Computed values

AlICl4 [C2/c] by DFT-r2SCAN → unit cell volume 706.1 Å³, number of formula units Z 4
ZrPtP2Cl2 [P2/m] by DFT-PBE → cell volume (Z = 1) 126.3 Å³